compound & symmetry & method & remark & result \\
\hline
Mg$_2$Sc$_2$MoWO$_8$ & C2/m, No. 12 & HISS & not the ground state & cell volume V 327.4 Å³; number of formula units Z 2 \\
Ti2NbVO8 & P2/m & PBEsol & - & unit-cell volume (12 atoms) 127.6 Å³ \\
Tl$_2$Hg$_3$Se$_4$ & C2/c, No. 15 & optB86b-vdW & - & unit cell volume 1012 Å³; number of atoms in the cell 36; volume per atom 28.10 Å³ \\
TlFe$_2$Se$_2$ & I4/mmm, No. 139 & r²SCAN & - & volume of the unit cell 216.8 Å³; number of formula units Z 2 \\
RbFeSe2 & C2/c & r2SCAN+rVV10 & - & conventional cell volume 464.0 Å³; number of formula units Z 4 \\
ScIn3 & Fm-3m & BEEF-vdW & - & unit cell volume (Z = 4) 412.5 Å³ \\
zinc-blende AlSb & - & PBEsol & - & cell volume V (8 atoms) 234.7 Å³ \\
TiNbC$_2$ & R3m, No. 160 & HSE06 & - & unit cell volume (hexagonal axes, Z = 3) 129.2 Å³ \\
InGa$_2$Sn & P4/mmm, No. 123 & r²SCAN & - & volume of the conventional unit cell (4 atoms) 89.96 Å³ \\
Sr4Ni4Sn7Si & Cm & r²SCAN & - & unit cell volume 754.9 Å³; number of atoms in the cell 32 \\
D022 VNi$_3$ & - & SG4 & - & unit cell volume (8 atoms) 86.44 Å³ \\
Ni$_2$AgCuIn$_2$ & P3m1, No. 156 & r²SCAN & - & unit cell volume 90.40 Å³; number of atoms in the cell 6 \\